Computed values

* NbZr2 (P6/mmm): r2SCAN+SOC computed E$_{gap}$ 0.00 eV
* YAgSSe (No. 4): HSE computed E$_{gap}$ 1.97 eV
* Ti2NiOsSb2 (I-42d): HSE computed E$_{gap}$ 0.84 eV
* CsRbIn$_{2}$Br$_{6}$ (No. 8): HSE computed E$_{gap}$ 3.64 eV
* RbFe2AuBr8 (P-1): HSE computed E$_{gap}$ 2.34 eV
* 2H-Ag: PBEsol+D3(BJ) computed E$_{gap}$ 0.00 eV [experimental value: Ag (Fm-3m): band gap 0 eV (a metal, no gap)]
* BeMg$_{7}$S$_{6}$Se$_{2}$ (No. 156): HSE computed E$_{gap}$ 3.72 eV
* PbLa2Br8 (C2/m): HSE computed E$_{gap}$ 3.71 eV
* Ti2RuS4 (C2/m): HSE computed E$_{gap}$ 0.00 eV
* CaFeBi$_{2}$O$_{6}$ (No. 146): DFT-LDA computed E$_{gap}$ 0.00 eV
* Mg$_{2}$CoNpO$_{6}$ (No. 146): r2SCAN+U computed E$_{gap}$ 1.98 eV
* WMo2Se6 (P3m1): HSE computed E$_{gap}$ 1.49 eV